According to LDA, PdMoTi$_{2}$ (Fm$\bar{3}$m, cubic) has a unit cell volume (Z = 4) of 234.0 Å³. According to r2SCAN, CuHgGeF6 (C2) has a volume of the unit cell of 693.4 Å³ and a number of atoms in the cell of 36. At the r2SCAN level, α-cristobalite SiO2 (P41212) (remark: doubtful) shows a unit-cell volume (Z = 4) of 172.6 Å³. At the LDA level, MoWTa$_{2}$N$_{4}$ (P3m1, trigonal) shows a cell volume V of 80.77 Å³ and a number of formula units Z of 1. At the PBE+D3 level, Zn$_{2}$CdMgO$_{4}$ (I4/mmm, tetragonal) shows a unit cell volume of 172.7 Å³ and a number of atoms in the cell of 16. According to PET-MAD-S 1.6 (machine-learned potential), RbAlIn2I6 (R3) has a unit-cell volume (hexagonal axes) of 1325 Å³ and a number of atoms in the cell of 30. At the r2SCAN+rVV10 level, CsPt2AuS4 (Cmmm) shows a conventional cell volume (Z = 2) of 443.8 Å³ and a volume per atom of 27.74 Å³. At the GFN1-xTB (tight binding) level, BC8 Ge shows a conventional cell volume of 361.1 Å³ and a number of atoms in the cell of 16. At the r2SCAN+rVV10 level, PtSiSb$_{2}$ (P3$_{1}$, trigonal) shows a unit cell volume (48 atoms) of 1105 Å³. According to PBE, ZrGe$_{3}$O$_{8}$ (Cmmm, orthorhombic) has a cell volume of 260.6 Å³ and a number of formula units Z of 2. According to r2SCAN, Nb$_{2}$B$_{3}$ (Cmcm, orthorhombic) has a cell volume V (20 atoms) of 201.6 Å³. At the r2SCAN level, MgGeSb2 (I-42d) shows a unit cell volume (Z = 4) of 502.9 Å³.